DFT results

compound & symmetry & theory & remark & result \\
\hline
mercuric bromide & Cmc2$_1$ & r2SCAN+D4 & - & unit-cell volume (Z = 4) 393.7 Å³; volume per atom 32.81 Å³ \\
FLaO$_4$Te & C2/m & DFT (PBEsol) & - & unit-cell volume (28 atoms) 514.7 Å³ \\
Pb2IF3 & P-3m1 & DFT (PBE) & - & unit-cell volume (6 atoms) 128.8 Å³; volume per atom 21.46 Å³ \\
RbNbN2 & R-3m & r2SCAN meta-GGA & - & unit-cell volume (hexagonal axes, Z = 3) 175.4 Å³ \\
CCr$_2$Ga$_2$Y & P4/mmm & DFT-LDA & - & unit-cell volume (Z = 1) 82.21 Å³; volume per atom 13.70 Å³ \\
AgF$_4$La & P3 & r2SCAN meta-GGA & - & unit-cell volume (Z = 3) 263.0 Å³ \\
TiTcPdAl & F-43m & PET-OMat-S (machine-learned potential) & - & unit-cell volume 234.4 Å³; number of formula units Z 4; volume per atom 14.65 Å³ \\
AgKSe & P4/nmm & r2SCAN+rVV10 & - & unit-cell volume 152.3 Å³; number of atoms in the cell 6; volume per atom 25.38 Å³ \\
Ca$_3$Cr$_2$O$_{12}$Si$_3$ & Ia$\bar{3}$d & r2SCANh & - & unit-cell volume 1718 Å³; number of formula units Z 8 \\
MgSn3O4 & I4mm & r2SCAN+D3(BJ) & - & unit-cell volume 272.2 Å³; number of formula units Z 2; volume per atom 17.01 Å³ \\
As$_3$Cd$_2$PSn$_2$ & C2 & SevenNet-0 (machine-learned potential) & - & unit-cell volume (16 atoms) 456.0 Å³; volume per atom 28.50 Å³ \\
SrCaHf2O6 & P4/mmm & LDA+U & - & unit-cell volume 133.1 Å³; number of formula units Z 1 \\
PtCoNi4 & Pmmm & MACE-MPA-0 (machine-learned potential) & - & unit-cell volume (Z = 1) 71.26 Å³ \\
gallium phosphide & C2/m & DFT (PBEsol) & doubtful: it relaxed to a cell whose proportions differ from the given one's by over 8% & unit-cell volume (Z = 4) 161.4 Å³ \\
As$_2$CsNa$_3$Rb$_2$ & R$\bar{3}$m & r2SCAN+SOC & - & unit-cell volume (hexagonal axes) 917.3 Å³; number of atoms in the cell 24; volume per atom 38.22 Å³ \\
TbTiFe$_{11}$ & Imm2 & DFT (PBE) & - & unit-cell volume (26 atoms) 338.3 Å³ \\